lanthanum titanium iron germanide (LaTiFe2Ge2) [P-3m1] was studied in r2SCAN, where its conventional cell volume equals 103.1 Å³ and its number of formula units Z equals 1.